{"compound": "orthorhombic Ba2SiO4", "space_group": "Pnma, No. 62", "system": "temperature: 300", "method": "Boltzmann equation in the hybrid HSE06", "average lattice thermal conductivity at room temperature from the Boltzmann transport equation (HSE06) [W/m-K]": 0.88, "lattice thermal conductivity along the least conductive direction at room temperature (BTE, HSE06) [W/m-K]": 0.75, "ratio of κL along the most conductive direction to that along the least conductive at room temperature (Boltzmann transport, HSE06)": 1.29, "HSE06 average phonon linewidth-to-frequency ratio at room temperature [%]": 7.6, "coherence fraction κC/κL at room temperature (HSE06, BTE) [%]": 41.60}
{"compound": "trigonal KAl2GeAs", "space_group": "P3m1, No. 156", "system": "temperature: 300", "method": "Boltzmann equation in the hybrid HSE06", "average lattice thermal conductivity at room temperature from the Boltzmann transport equation (HSE06) [W/m-K]": 5.55, "lattice thermal conductivity along the least conductive direction at room temperature (BTE, HSE06) [W/m-K]": 1.90, "ratio of κL along the most conductive direction to that along the least conductive at room temperature (Boltzmann transport, HSE06)": 3.89, "HSE06-BTE average phonon linewidth normalized by frequency at room temperature [%]": 1.54, "coherence fraction κC/κL at room temperature (HSE06, BTE) [%]": 1.55}
{"compound": "Sc2GeSe", "space_group": "I41/amd", "system": "temperature: 300, grain: 20", "method": "Boltzmann equation in the hybrid HSE06", "remark": "without scattering by electrons; metallic, and in good metals electrons carry most of the heat; the lattice part leaves out scattering by electrons, so may be too high", "average lattice thermal conductivity at room temperature from the Boltzmann transport equation (HSE06) [W/m-K]": 22.33, "lattice thermal conductivity along the least conductive direction at room temperature (BTE, HSE06) [W/m-K]": 15.79, "ratio of κL along the most conductive direction to that along the least conductive at room temperature (Boltzmann transport, HSE06)": 1.62, "HSE06 mean lattice thermal conductivity κ_lat at room temperature including boundary scattering in 20 nm grains [W/m-K]": 8.11}
{"compound": "triclinic WTe3O12", "space_group": "P-1, No. 2", "system": "temperature: 300", "method": "Boltzmann equation in the hybrid HSE06", "average lattice thermal conductivity at room temperature from the Boltzmann transport equation (HSE06) [W/m-K]": 29.99, "lattice thermal conductivity along the least conductive direction at room temperature (BTE, HSE06) [W/m-K]": 26.27, "ratio of κL along the most conductive direction to that along the least conductive at room temperature (Boltzmann transport, HSE06)": 1.33, "HSE06-BTE average phonon linewidth normalized by frequency at room temperature [%]": 1.00, "coherence fraction κC/κL at room temperature (HSE06, BTE) [%]": 1.00}